DFT results

Compound, Space group, Functional, Result
CaScNi10, "Pmmm, No. 47", DFT-r2SCAN, bulk resistivity times mean free path along the axis where the product is largest 14.5 ×10⁻¹⁶ Ω m²; degree of spin polarization of the current 19 %
Y5AgSe8, "F-43m, No. 216", DFT-HSE06, calculated E_g (direct) 2.53 eV; calculated band gap with SOC 2.45 eV